First-principles data

AgPb5Br12 (space group C2/m) by r2SCAN+rVV10 => volume of the conventional unit cell 1222 Å³, number of atoms in the cell 36
Ti3Te2 (space group I4/mmm, no. 139) by HSE06+D3(BJ) => conventional cell volume (Z = 2) 195.5 Å³
w-boron nitride by LAK => volume of the unit cell 23.92 Å³, number of atoms in the cell 4
Ca2Ti2SnSiO10 (space group C2, no. 5) by rigid-ion Morse (force field) => unit cell volume 406.9 Å³, number of formula units Z 2
Lu2AuIn (space group Fm-3m, no. 225) by r2SCAN => unit-cell volume 371.2 Å³, number of formula units Z 4
Ba2Si (space group Pnma) by r2SCAN => cell volume V 463.5 Å³, number of atoms in the cell 12
BaMnSb2 (space group P4/nmm, no. 129) by PET-OMat-S (machine-learned potential) => cell volume 244.7 Å³, number of atoms in the cell 8, volume per atom 30.58 Å³
ZnScAlSe3Te (space group P1, no. 1) by r2SCAN => volume of the unit cell 194.5 Å³, number of formula units Z 1
SnCdS2 (space group P4/mmm, no. 123) by LDA => cell volume (4 atoms) 84.21 Å³, volume per atom 21.05 Å³
HfPt5P (space group P4/mmm, no. 123) by r2SCAN => conventional cell volume (Z = 1) 110.6 Å³, volume per atom 15.80 Å³
Hf2TiO5 (space group Cmc21, no. 36) by HSE06 => volume of the unit cell 439.6 Å³, number of formula units Z 4
InBN2 (space group P3m1, no. 156) by LDA => unit-cell volume (Z = 1) 40.17 Å³
TaOI2 (space group Pmmn, no. 59) by r2SCAN+rVV10 => unit cell volume (Z = 4) 429.8 Å³, volume per atom 26.86 Å³
ZrRh2Pd (space group P4/mmm) by r2SCAN-L => volume of the unit cell (Z = 1) 62.86 Å³
SrPdTeO6 (space group P312, no. 149) by r2SCAN => cell volume (Z = 1) 126.7 Å³, volume per atom 14.08 Å³
MgYSc2O (space group P4/mmm, no. 123) by MS-PBEl => volume of the conventional unit cell (Z = 1) 99.95 Å³
TaPt4Al5 (space group P4/mmm, no. 123) by r2SCAN => unit cell volume 148.1 Å³, number of formula units Z 1
LuV6S8 (space group P-3m1, no. 164) by r2SCAN => cell volume (Z = 1) 260.2 Å³
Cd2PbO4 (space group Pbam) by PBEsol => volume of the unit cell (14 atoms) 188.2 Å³, volume per atom 13.44 Å³
InBPAs (space group Pmm2, no. 25) by PBEsol => unit cell volume (4 atoms) 74.90 Å³, volume per atom 18.72 Å³
ThS2 (thorium disulfide) (space group Fm-3m, no. 225) by r2SCAN => conventional cell volume (Z = 4) 298.0 Å³
TiPtAg (space group P4/nmm, no. 129) by HSE06 => unit-cell volume 97.56 Å³, number of atoms in the cell 6
NaInP (space group P-1, no. 2) by r2SCAN => unit-cell volume (6 atoms) 151.2 Å³
YCu2 (space group Imma, no. 74) by r2SCAN => unit cell volume 212.3 Å³, number of formula units Z 4
C4H6O2 (space group Fdd2, no. 43) by MACE-MPA-0+D3(BJ) (machine-learned potential) (remark: doubtful: it relaxed to a cell whose proportions differ from the given one's by over 8%) => unit cell volume 943.2 Å³, number of atoms in the cell 96, volume per atom 9.825 Å³
CsAgB2Br8 (space group P-3, no. 147) by r2SCAN+rVV10 => unit cell volume 334.7 Å³, number of atoms in the cell 12
hexagonal-diamond germanium (space group P63/mmc, no. 194) by HSEsol => unit-cell volume (4 atoms) 89.32 Å³, volume per atom 22.33 Å³
GaAl4N2P3 (space group R3m) by PBEsol => volume of the unit cell (hexagonal axes, 30 atoms) 488.5 Å³, volume per atom 16.28 Å³
Ba5SnS6 (space group C2/m, no. 12) by PET-MAD-S 1.6 (machine-learned potential) => cell volume (24 atoms) 759.5 Å³
Sn3GeO8 (space group I-42m) by r2SCAN => cell volume 259.9 Å³, number of formula units Z 2
half-Heusler VCoGe by r2SCAN => volume of the unit cell 163.6 Å³, number of formula units Z 4
bcc niobium by MS1 => volume of the conventional unit cell (2 atoms) 35.65 Å³